Simulation summary

Task: estimate the r²SCAN+rVV10 result for Cs3HfS8Y3 (space group No. 166).
Answer: electron mass (in the ab plane) 0.49 m_e and electron mass (along c) 0.84 m_e

Q: What does r²SCAN+rVV10 give for CrPuO6 (space group C2)?
A: The electron mass (along a) is 8.0 m_e and the electron mass (along b) is 15 m_e.